CaGaGe [Imm2] / r2SCAN / ε″ (interband, 0.5 eV) 17 / ε″ (interband, 0.75 eV) 16 / ε″ (interband, 1 eV) 20 / ε″ (interband, 1.25 eV) 25 / ε″ (interband, 1.5 eV) 20 / ε″ (interband, 2 eV) 14
Ba4Mg6F19 [I23] / r2SCAN / ε″ (interband, 0.5 eV) 3.1 / ε″ (interband, 0.75 eV) 3.4 / ε″ (interband, 1 eV) 0.71 / ε″ (interband, 1.25 eV) 0.16 / ε″ (interband, 1.5 eV) 0.79 / ε″ (interband, 2 eV) 0.72
La3Ni2Si2N3 [I4/mmm] / r2SCAN / ε″ (interband, 3 eV) 7.5 / ε″ (interband, 5 eV) 5.8
Y2Pt2Au [P4/mbm] / r2SCAN / ε″ (interband, 0.5 eV) 74 / ε″ (interband, 0.75 eV) 52 / ε″ (interband, 1 eV) 37 / ε″ (interband, 1.25 eV) 23 / ε″ (interband, 1.5 eV) 17 / ε″ (interband, 2 eV) 11
LaMg11Pt [C2/m] / r2SCAN / ε″ (interband, 3 eV) 9.6 / ε″ (interband, 5 eV) 2.4
SrHf2Pt2 [I4/mmm] / r2SCAN / ε″ (interband, 3 eV) 7.9 / ε″ (interband, 5 eV) 8.0
Sr3Ag2Au4 [C2/m] / r2SCAN / ε″ (interband, 0.5 eV) 46 / ε″ (interband, 0.75 eV) 22 / ε″ (interband, 1 eV) 11 / ε″ (interband, 1.25 eV) 9.4 / ε″ (interband, 1.5 eV) 15 / ε″ (interband, 2 eV) 12
La4ScGa5 [P4/mmm] / r2SCAN / ε″ (interband, 3 eV) 12 / ε″ (interband, 5 eV) 6.8
Sr2AgAl3Ge4 [P-4m2] / r2SCAN / ε″ (interband, 0.5 eV) 42 / ε″ (interband, 0.75 eV) 22 / ε″ (interband, 1 eV) 15 / ε″ (interband, 1.25 eV) 8.2 / ε″ (interband, 1.5 eV) 9.7 / ε″ (interband, 2 eV) 20
Li2Ca3Al [P-3m1] / r2SCAN / ε″ (interband, 0.5 eV) 82 / ε″ (interband, 0.75 eV) 44 / ε″ (interband, 1 eV) 20 / ε″ (interband, 1.25 eV) 13 / ε″ (interband, 1.5 eV) 9.3 / ε″ (interband, 2 eV) 6.5
Ca3ScPd4 [P4/mmm] / r2SCAN / ε″ (interband, 3 eV) 5.0 / ε″ (interband, 5 eV) 6.7
Sc4MnZn3 [P4/mmm] / r2SCAN / ε″ (interband, 0.5 eV) 39 / ε″ (interband, 0.75 eV) 28 / ε″ (interband, 1 eV) 19 / ε″ (interband, 1.25 eV) 15 / ε″ (interband, 1.5 eV) 12 / ε″ (interband, 2 eV) 13
Cu6Zn8Al [R-3] / r2SCAN / ε″ (interband, 0.5 eV) 57 / ε″ (interband, 0.75 eV) 23 / ε″ (interband, 1 eV) 9.2 / ε″ (interband, 1.25 eV) 6.8 / ε″ (interband, 1.5 eV) 19 / ε″ (interband, 2 eV) 14
Sr3Y3MgSe8 [R-3m] / r2SCAN+rVV10 / ε″ (interband, 3 eV) 0.45 / ε″ (interband, 5 eV) 5.0
MnFe2Sn3 [Cmmm] / r2SCAN / ε″ (interband, 0.5 eV) 56 / ε″ (interband, 0.75 eV) 38 / ε″ (interband, 1 eV) 31 / ε″ (interband, 1.25 eV) 26 / ε″ (interband, 1.5 eV) 21 / ε″ (interband, 2 eV) 18
Au3Cd [I4/mmm] / r2SCAN / ε″ (interband, 0.5 eV) 153 / ε″ (interband, 0.75 eV) 52 / ε″ (interband, 1 eV) 20 / ε″ (interband, 1.25 eV) 9.4 / ε″ (interband, 1.5 eV) 5.1 / ε″ (interband, 2 eV) 4.4
Sc2FeCuC [P4/mmm] / r2SCAN / ε″ (interband, 0.5 eV) 55 / ε″ (interband, 0.75 eV) 35 / ε″ (interband, 1 eV) 19 / ε″ (interband, 1.25 eV) 15 / ε″ (interband, 1.5 eV) 14 / ε″ (interband, 2 eV) 13
Th6RuTe2 [P-62m] / r2SCAN+rVV10 / ε″ (interband, 0.5 eV) 125 / ε″ (interband, 0.75 eV) 80 / ε″ (interband, 1 eV) 59 / ε″ (interband, 1.25 eV) 47 / ε″ (interband, 1.5 eV) 40 / ε″ (interband, 2 eV) 20
CaNi2P4 [I4/mmm] / r2SCAN / ε″ (interband, 3 eV) 9.7 / ε″ (interband, 5 eV) 7.4
Ca2Pt2In3 [C2/m] / r2SCAN / ε″ (interband, 3 eV) 8.3 / ε″ (interband, 5 eV) 5.8
Nb2PdS5 [C2/m] / r2SCAN / ε″ (interband, 3 eV) 10 / ε″ (interband, 5 eV) 11
Ba2RhSbN [P4/mmm] / r2SCAN+rVV10 / ε″ (interband, 3 eV) 8.0 / ε″ (interband, 5 eV) 5.3
BiTh2N2 [I4/mmm] / r2SCAN / ε″ (interband, 3 eV) 5.5 / ε″ (interband, 5 eV) 8.2
ScNiSi3 [Cmmm] / r2SCAN / ε″ (interband, 3 eV) 18 / ε″ (interband, 5 eV) 12
Y6AgGa5 [Cmmm] / r2SCAN / ε″ (interband, 3 eV) 14 / ε″ (interband, 5 eV) 5.6
BaNi3Cu2 [P6/mmm] / r2SCAN / ε″ (interband, 0.5 eV) 31 / ε″ (interband, 0.75 eV) 38 / ε″ (interband, 1 eV) 42 / ε″ (interband, 1.25 eV) 31 / ε″ (interband, 1.5 eV) 25 / ε″ (interband, 2 eV) 22
Y6Pt2Sn [Immm] / r2SCAN / ε″ (interband, 0.5 eV) 75 / ε″ (interband, 0.75 eV) 46 / ε″ (interband, 1 eV) 38 / ε″ (interband, 1.25 eV) 27 / ε″ (interband, 1.5 eV) 20 / ε″ (interband, 2 eV) 15
MnPt5Si [P4/mmm] / r2SCAN / ε″ (interband, 3 eV) 16 / ε″ (interband, 5 eV) 7.2
FeNiRhGa [F-43m] / r2SCAN / ε″ (interband, 0.5 eV) 40 / ε″ (interband, 0.75 eV) 16 / ε″ (interband, 1 eV) 10 / ε″ (interband, 1.25 eV) 8.1 / ε″ (interband, 1.5 eV) 12 / ε″ (interband, 2 eV) 22
Nb2RhIr3 [Cmmm] / r2SCAN / ε″ (interband, 0.5 eV) 52 / ε″ (interband, 0.75 eV) 42 / ε″ (interband, 1 eV) 37 / ε″ (interband, 1.25 eV) 38 / ε″ (interband, 1.5 eV) 42 / ε″ (interband, 2 eV) 41
Ca2PtGa3 [Cm] / r2SCAN / ε″ (interband, 0.5 eV) 34 / ε″ (interband, 0.75 eV) 48 / ε″ (interband, 1 eV) 34 / ε″ (interband, 1.25 eV) 32 / ε″ (interband, 1.5 eV) 21 / ε″ (interband, 2 eV) 19
LiSr2InGe2 [Pnma] / r2SCAN / ε″ (interband, 3 eV) 17 / ε″ (interband, 5 eV) 4.6